Calculated properties

Within LDA, alpha-cristobalite SiO2 is found to have a cell volume of 166.4 Å³, a number of formula units Z of 4 and a volume per atom of 13.87 Å³.
Cd4ZnTe5 (R3m) was studied in bond-order (force field), where its cell volume (hexagonal axes, 30 atoms) equals 980.1 Å³.
Ta3Ni (P4/mmm) was studied in OFR2, where its unit cell volume (4 atoms) equals 63.87 Å³ and its volume per atom equals 15.97 Å³.
TiNi2Si2Bi (Pm) was studied in r2SCAN, where its unit cell volume (Z = 12) equals 1198 Å³ and its volume per atom equals 16.64 Å³.
Cs2CuAlI6 (Fm-3m) was studied in PBE, where its volume of the unit cell equals 1529 Å³ and its number of formula units Z equals 4.
SrAg2In (F-43m) was studied in r2SCAN, where its cell volume V equals 386.3 Å³ and its number of atoms in the cell equals 16.
CdPdTeO6 (P-31c) was studied in r2SCAN, where its volume of the unit cell equals 223.4 Å³ and its number of atoms in the cell equals 18.
Within PBEsol, La4Bi3Te (I4/mmm) is found to have a volume of the unit cell of 553.8 Å³ and a number of atoms in the cell of 16.